Computed values

## amorphous-SiO2/mostly crystalline HfO2 interface with an oxide layer of Ba and Yb in a 50:50 ratio
r2SCAN results
remark: a learned potential made the glass
gate threshold voltage shift: -0.922 V
additional thickness: 2.783 angstrom
formation energy per cation from the crystalline oxide: -0.804 eV

## amorphous-SiO2/mostly crystalline HfO2 interface with an oxide layer of Na and In in a 75:25 ratio
r2SCAN results
remark: a learned potential made the glass
gate threshold voltage shift: -1.382 V
additional thickness: 1.773 angstrom
formation energy per cation from the crystalline oxide: -0.896 eV

## amorphous SiO2/largely crystalline HfO2 with an oxide layer of 50% B and 50% La
r2SCAN results
remark: a learned potential made the glass
gate threshold voltage shift: -0.439 V
additional thickness: 2.539 angstrom
formation energy per cation from the crystalline oxide: -0.340 eV

## amorphous SiO2/largely crystalline HfO2 with an oxide layer of 75% Eu and 25% Rb
r2SCAN results
remark: a learned potential made the glass
gate threshold voltage shift: -0.809 V
additional thickness: 2.789 angstrom
formation energy per cation from the crystalline oxide: -0.622 eV

## amorphous SiO2/largely crystalline HfO2 with an oxide layer of 75% Zr and 25% Pr
r2SCAN results
remark: a learned potential made the glass
gate threshold voltage shift: -0.261 V
additional thickness: 2.646 angstrom
formation energy per cation from the crystalline oxide: 0.131 eV

## amorphous SiO2/largely crystalline HfO2 with an oxide layer of 75% Nb and 25% Ta
r2SCAN results
remark: a learned potential made the glass
gate threshold voltage shift: -0.292 V
additional thickness: 3.323 angstrom
formation energy per cation from the crystalline oxide: 0.034 eV